Computed values

Na-Bi compound Na3Bi (space group P-3c1), point defect Va(Na), Wyckoff site 12g, x = 0.02, y = 0.35, z = 0.42, growth conditions minimizing the defect's E_form | r²SCAN+rVV10 with HSE06 band edges | E_form at the VBM (q = 0) 0.95 eV | E_form at the VBM (q = -1) 1.02 eV
GeSiS3 (space group P21/c), point defect N(S), Wyckoff position 4e (0.22, 0.53, 0.44), at the chemical potential limit most favorable to the defect | r²SCAN+rVV10 with HSE06 band edges | E_form at the VBM (q = +1) 1.83 eV | E_form at the VBM (q = 0) 1.90 eV | E_form at the VBM (q = -1) 2.89 eV
CsTeSe3 (space group P21/c), Te vacancy, in the growth that favours it most | r²SCAN+rVV10 with HSE06 band edges (remark: further charges may be stable; From another starting structure this defect rearranged the whole cell, so a lower form exists, its energies are upper limits, and its levels may be wrong) | E_form at the VBM (q = +2) 1.29 eV | E_form at the VBM (q = +1) 0.94 eV | E_form at the VBM (q = 0) 0.60 eV | E_form at the VBM (q = -2) 1.79 eV
Cs2Pd(N3)4 (space group P21/c), point defect Va(Cs), in equilibrium with the competing phases the host would decompose into | r²SCAN with HSE06 band edges (remark: further charges may be stable) | E_form at the VBM (q = 0) 3.51 eV | E_form at the VBM (q = -1) 4.61 eV